Ca2N4SrW (Pbca) / DFT-r2SCAN / electron Frohlich coupling 2.92 / electron polaron binding 142 meV / mean longitudinal polar phonon 47 meV
CaAl2S4 (Cccm) / DFT-r2SCAN / electron Frohlich coupling 2.23 / electron polaron binding 86 meV / electron polaron mass 1.4 m_e / mean longitudinal polar phonon 37 meV
BaO4U (Pbcm) / DFT-r2SCAN / electron Frohlich coupling 11.1 / hole Frohlich coupling 4.43 / hole polaron binding 262 meV / mean longitudinal polar phonon 56 meV
PbS3 (P21/m) / r2SCAN+rVV10 and r2SCAN / electron Frohlich coupling 0.575 / electron polaron binding 13 meV / electron polaron mass 0.24 m_e / hole Frohlich coupling 0.704 / hole polaron binding 16 meV / hole polaron mass 0.31 m_e
NaCaAlF6 (P321) / DFT-r2SCAN / electron Frohlich coupling 4.63 / electron polaron binding 248 meV / electron polaron mass 1.9 m_e / hole Frohlich coupling 41.4 / mean longitudinal polar phonon 50 meV
β-GaLiO2 / DFT-r2SCAN / electron Frohlich coupling 1.43 / electron polaron binding 120 meV / electron polaron mass 0.54 m_e / hole Frohlich coupling 3.19 / hole polaron binding 277 meV
BaGa4O7 (Pmn21) / DFT-r2SCAN / electron Frohlich coupling 2.76 / electron polaron binding 111 meV / electron polaron mass 0.62 m_e / mean longitudinal polar phonon 39 meV
BaCaSe3Zn (Cmcm) / r2SCAN+rVV10 and r2SCAN / electron Frohlich coupling 1.75 / electron polaron binding 39 meV / electron polaron mass 0.62 m_e / hole Frohlich coupling 2.10 / hole polaron binding 47 meV / hole polaron mass 0.96 m_e